CrPd4Pt3 (Immm) was studied in r2SCAN, where its mean Bader basin volume (Cr) equals 9.6 Å³, its mean Bader basin volume (Pd) equals 14.6 Å³ and its mean Bader basin volume (Pt) equals 17.0 Å³.
monoclinic Fe₃PdAs₄ (Pm) was studied in r2SCAN, where its mean Bader basin volume (Fe) equals 11.0 Å³, its mean Bader basin volume (Pd) equals 15.7 Å³ and its mean Bader basin volume (As) equals 17.8 Å³.
monoclinic Pd₈Te₂Se (C2/m) was studied in r2SCAN, where its mean Bader basin volume (Pd) equals 16.4 Å³, its mean Bader basin volume (Te) equals 19.4 Å³ and its mean Bader basin volume (Se) equals 17.4 Å³.
triclinic Mn₃Fe₂Cr(PO₄)₆ (P1) was studied in r2SCAN+U, where its mean Bader basin volume (Mn) equals 7.4 Å³, its mean Bader basin volume (Fe) equals 9.9 Å³, its mean Bader basin volume (Cr) equals 7.5 Å³, its mean Bader basin volume (P) equals 2.8 Å³ and its mean Bader basin volume (O) equals 14.8 Å³.
Within r2SCAN, orthorhombic BaRh₃Ge₆ (Cmcm) is found to have a mean Bader basin volume (Ba) of 26.0 Å³, a mean Bader basin volume (Rh) of 17.5 Å³ and a mean Bader basin volume (Ge) of 19.3 Å³.
Within r2SCAN, hexagonal CaAuSi (P6₃/mmc) is found to have a mean Bader basin volume (Ca) of 13.9 Å³, a mean Bader basin volume (Au) of 30.2 Å³ and a mean Bader basin volume (Si) of 21.6 Å³.
Within r2SCAN+rVV10, triclinic C₇H₁₅BF₃N₃O₃S (P1̄) is found to have a mean Bader basin volume (C) of 8.5 Å³, a mean Bader basin volume (H) of 6.6 Å³, a mean Bader basin volume (B) of 3.2 Å³, a mean Bader basin volume (O) of 18.0 Å³, a mean Bader basin volume (N) of 11.0 Å³ and a mean Bader basin volume (S) of 4.9 Å³.
Within r2SCAN, cubic YNi₄Ag (F4̄3m) is found to have a mean Bader basin volume (Y) of 13.3 Å³, a mean Bader basin volume (Ni) of 13.1 Å³ and a mean Bader basin volume (Ag) of 17.4 Å³.
orthorhombic YCo₂Al (Pmma) was studied in r2SCAN, where its mean Bader basin volume (Y) equals 15.9 Å³, its mean Bader basin volume (Co) equals 15.7 Å³ and its mean Bader basin volume (Al) equals 19.7 Å³.
rhombohedral AgAl (R3̄m) was studied in r2SCAN, where its mean Bader basin volume (Ag) equals 18.8 Å³ and its mean Bader basin volume (Al) equals 14.3 Å³.
Within r2SCAN+rVV10, trigonal Th₂AsI₂ (P3̄m1) is found to have a mean Bader basin volume (Th) of 25.0 Å³, a mean Bader basin volume (As) of 29.3 Å³ and a mean Bader basin volume (I) of 45.1 Å³.
monoclinic Tl₂TcBr₄Cl₂ (C2/m) was studied in r2SCAN+rVV10, where its mean Bader basin volume (Tl) equals 30.0 Å³, its mean Bader basin volume (Tc) equals 13.1 Å³, its mean Bader basin volume (Br) equals 31.7 Å³ and its mean Bader basin volume (Cl) equals 27.4 Å³.
triclinic C₁₂H₁₄N₂O₇S (P1̄) was studied in r2SCAN+rVV10, where its mean Bader basin volume (C) equals 9.5 Å³, its mean Bader basin volume (H) equals 4.1 Å³, its mean Bader basin volume (O) equals 17.4 Å³, its mean Bader basin volume (N) equals 15.4 Å³ and its mean Bader basin volume (S) equals 5.2 Å³.
Within r2SCAN, tetragonal La₂Pt₃AgGe₄ (P4̄m2) is found to have a mean Bader basin volume (La) of 21.4 Å³, a mean Bader basin volume (Pt) of 23.4 Å³, a mean Bader basin volume (Ag) of 18.9 Å³ and a mean Bader basin volume (Ge) of 16.5 Å³.
Within r2SCAN+rVV10, Hf2NbTe2 (I4/mmm) is found to have a mean Bader basin volume (Hf) of 16.9 Å³, a mean Bader basin volume (Nb) of 20.2 Å³ and a mean Bader basin volume (Te) of 33.0 Å³.
Within r2SCAN, monoclinic Sc₃MgN (Pm) is found to have a mean Bader basin volume (Sc) of 17.1 Å³, a mean Bader basin volume (Mg) of 27.4 Å³ and a mean Bader basin volume (N) of 15.1 Å³.
tetragonal Cs₂PbCl₄ (I4/mmm) was studied in r2SCAN+rVV10, where its mean Bader basin volume (Cs) equals 41.1 Å³, its mean Bader basin volume (Pb) equals 22.5 Å³ and its mean Bader basin volume (Cl) equals 36.8 Å³.
Within r2SCAN, weberite calcium pyroantimonate is found to have a mean Bader basin volume (Ca) of 12.1 Å³, a mean Bader basin volume (Sb) of 8.9 Å³ and a mean Bader basin volume (O) of 14.0 Å³.
Within r2SCAN, ScCu2Zn2 (P21/m) is found to have a mean Bader basin volume (Sc) of 11.6 Å³, a mean Bader basin volume (Cu) of 16.2 Å³ and a mean Bader basin volume (Zn) of 16.3 Å³.
Within r2SCAN+U, MnP4O12 (C2/c) is found to have a mean Bader basin volume (Mn) of 6.6 Å³, a mean Bader basin volume (P) of 2.9 Å³ and a mean Bader basin volume (O) of 15.1 Å³.
Within r2SCAN, PuCu2Si2 (I4/mmm) is found to have a mean Bader basin volume (Pu) of 19.8 Å³, a mean Bader basin volume (Cu) of 13.5 Å³ and a mean Bader basin volume (Si) of 16.2 Å³.
Within r2SCAN, orthorhombic Sc₆O (Pnma) is found to have a mean Bader basin volume (Sc) of 22.0 Å³ and a mean Bader basin volume (O) of 12.7 Å³.
Within r2SCAN, tetragonal Ti₁₀PdSb₅ (I422) is found to have a mean Bader basin volume (Ti) of 12.7 Å³, a mean Bader basin volume (Pd) of 23.0 Å³ and a mean Bader basin volume (Sb) of 28.0 Å³.
Within r2SCAN+U, triclinic CuZnP₂O₇ (P1̄) is found to have a mean Bader basin volume (Cu) of 10.2 Å³, a mean Bader basin volume (Zn) of 8.9 Å³, a mean Bader basin volume (P) of 2.7 Å³ and a mean Bader basin volume (O) of 13.5 Å³.
Na3Tl3ZnBr8 (R-3m) was studied in r2SCAN+rVV10, where its mean Bader basin volume (Na) equals 9.6 Å³, its mean Bader basin volume (Tl) equals 32.4 Å³, its mean Bader basin volume (Zn) equals 11.9 Å³ and its mean Bader basin volume (Br) equals 38.5 Å³.
CsAuI2Br (I4/mmm) was studied in r2SCAN+rVV10, where its mean Bader basin volume (Cs) equals 40.9 Å³, its mean Bader basin volume (Au) equals 22.5 Å³, its mean Bader basin volume (I) equals 44.4 Å³ and its mean Bader basin volume (Br) equals 38.0 Å³.
Within r2SCAN, monoclinic Sc₈RhGa₂ (C2/m) is found to have a mean Bader basin volume (Sc) of 14.8 Å³, a mean Bader basin volume (Rh) of 40.9 Å³ and a mean Bader basin volume (Ga) of 36.5 Å³.
Within r2SCAN, Sc2Ni4Zn3 (Cmce) is found to have a mean Bader basin volume (Sc) of 11.2 Å³, a mean Bader basin volume (Ni) of 15.2 Å³ and a mean Bader basin volume (Zn) of 14.2 Å³.
Within r2SCAN, V4Co2Si5 (Ibam) is found to have a mean Bader basin volume (V) of 10.1 Å³, a mean Bader basin volume (Co) of 11.4 Å³ and a mean Bader basin volume (Si) of 14.0 Å³.
Within r2SCAN+rVV10, hexagonal Sb₂Si₃O₉ (P6₃/m) is found to have a mean Bader basin volume (Sb) of 18.0 Å³, a mean Bader basin volume (Si) of 2.8 Å³ and a mean Bader basin volume (O) of 15.7 Å³.
orthorhombic MgTeO₄ (Pbcn) was studied in r2SCAN, where its mean Bader basin volume (Mg) equals 4.9 Å³, its mean Bader basin volume (Te) equals 8.6 Å³ and its mean Bader basin volume (O) equals 13.7 Å³.
Within r2SCAN+rVV10, 2H-vanadium(IV) selenide is found to have a mean Bader basin volume (V) of 9.9 Å³ and a mean Bader basin volume (Se) of 25.8 Å³.